First-principles data

Formula  Symmetry  Case  Theory  Remark  Result  experiment
NaLaTiO4  P4/nmm  holes  HSE06 with spin–orbit coupling  The holes are so heavy that they may hop rather than move in bands, which the calculation assumes  maximum PF/τ at 300 K 17 ×10¹⁰ W/(m K² s); maximum PF/τ at 600 K 31 ×10¹⁰ W/(m K² s); maximum PF/τ at 900 K 43 ×10¹⁰ W/(m K² s)  -
Y2Co2Ge2C  C2/m  -  r²SCAN  -  stiffness matrix element C44 100 GPa; stiffness matrix element C55 60.0 GPa; stiffness matrix element C66 65.7 GPa; stiffness matrix element C15 4.3 GPa; stiffness matrix element C25 10.2 GPa; stiffness matrix element C35 -23.6 GPa  -
HfRuI6  P-31m  -1.5% biaxial strain in the (0001) plane  r²SCAN+D3(BJ)  -  E(ε) − E(0) 1.347 meV/atom; mean in-plane stress (negative in compression) -0.420 GPa  -
Ti8Fe2ZnCd  I4/mmm  +1.5% uniaxial strain along [001]  r²SCAN  -  lowest q = 0 optical phonon frequency ν_opt (minus sign if imaginary) 105.0 cm^-1  -
CuHgSI  Pna21  -  r²SCAN+rVV10  -  G 13.2 GPa; elastic modulus (E) 35.6 GPa; Poisson's ratio ν 0.35; crystal density 6.81 g/cm^3; inverse volume compressibility 40.4 GPa; A^U 0.30  CuHgSI (orthorhombic, low-temperature): density 6.71 g/cm³
La4MgZn2Ga  R-3m  -  r²SCAN  -  average volume of lanthanum atoms by Bader partitioning 27.1 Å3; average volume of magnesium atoms by Bader partitioning 22.1 Å3; average volume of zinc atoms by Bader partitioning 30.1 Å3; average volume of gallium atoms by Bader partitioning 31.5 Å3  -
MoO3 (molybdenum trioxide)  Pc  -  r²SCAN+rVV10  -  electron effective mass m* (in-plane) 0.75 m_e; electron DOS effective mass 2.3 m_e; effective density of states in the conduction band at 300 K 8.6e+19 cm⁻³; energy difference between the first and second conduction bands 0.63 eV; hole effective mass 2.8 m_e; in-plane hole effective mass 1.8 m_e  -
Th(CO3)2  C2/c  -  r²SCAN  -  hull distance 0.0 meV/atom; cohesive energy of the solid 6.63 eV per atom; crystal density 5.49 g/cm^3; formation energy with SOC -2.381 eV per atom  -
SrCa2O3  P-3m1  Cl-for-O substitution, site 1b at 0 0 0.5, in the growth that favours it most  r²SCAN with HSE06 band edges  -  midgap formation energy 0.28 eV  -
CsKNaAs  P-3m1  -  r²SCAN0  -  calculated band gap 1.71 eV  -
Sr2Pt4SnSi3  P-4m2  -  r²SCAN  -  Si 3p PDOS per atom integrated over occupied states 3.0; Si 3p-band center vs. EF (occupied states) -3.82 eV  -
Ca2LaPaO6  R3  -  r²SCAN  -  hole effective mass in the ab plane 3.2 m_e; mh* along c 3.2 m_e  -
Ba2SnBr  C2/m  -  r²SCAN+rVV10  -  R at λ = 450 nm 35 %; R at λ = 550 nm 33 %; R at λ = 633 nm 33 %; R at λ = 650 nm 33 %  -
NbVPt2  P4/mmm  -  r²SCAN  -  lightness in the CIE L*a*b* color space 83; a* 0.00; b* 7; chroma (C*ab) 7  -
BaMgF4  Cmc21  -  LDA  -  optical permittivity ε_opt 2.40  -
BaCuPaS4  P21/m  -  r²SCAN with spin–orbit coupling  -  hole-band spin splitting 0.00 meV; VB spin-splitting coefficient α 0.00 eV Å; CB spin splitting 0.00 meV; spin-splitting coefficient αCB 0.00 eV Å  -